Simulation summary

Calculations on BaV6O11 in No. 194 with BEEF-vdW yield a lattice constant a of 5.860 Å and a lattice constant c of 13.382 Å.